Computed values

compound; symmetry; system; theory; remark; static k value; measured
ordered Sn0.75Ge0.25O2; P-4m2; (110) in-plane biaxial strain of +2%, no out-of-plane cell relaxation; DFT-PBEsol; doubtful; 31.5; -
barium pentatitanate (BaTi5O11); P2_1/c; -; HSEsol; -; 41.0; static permittivity 41 (ceramic, at 10 GHz, hot pressed)
K2NaLiZn2O4; Cm; -; DFT-r2SCAN; -; 10.3; -
CaMg2S3; P-3m1; -; DFT-r2SCAN; -; 13.8; -
Ag2Al2Se2TeS; P1; -; DFT-r2SCAN; -; 8.8; -
lithium orthothioborate (Li3BS3); Pnma; -; DFT-r2SCAN; -; 6.6; -
hafnium disulphide (HfS2); P2_1/m; -; DFT-r2SCAN; -; 16.1; HfS2 (CdI2 type, P-3m1): static permittivity 23.1 (in the basal plane, 298 K, infrared reflectance)
barium cyanate (BaC2O2N2); R-3c; -; DFT-r2SCAN; -; 8.0; -
Sc2TeS2; Immm; -; r²SCAN and r²SCAN+rVV10; -; 19.1; -
PbSn(PO4)2; P21/c; -; DFT-r2SCAN; -; 12.6; -
Mg2MnSnO6; R3; -; r²SCAN+U and HSE06; -; 13.0; -
aluminum iodate (Al(IO3)3); P6_3; -; DFT-r2SCAN; -; 7.7; -
ZnBeTe2; Pna2_1; -; r²SCAN and r²SCAN+rVV10; -; 9.2; -
ZnTiF6; R-3; -; DFT-PBEsol; -; 9.0; -
RbNaAuAs; Ama2; -; DFT-PBEsol; doubtful; 19.5; -
copper tantalum selenide (Cu3TaSe4); P-43m; -; B3LYP; -; 5.8; -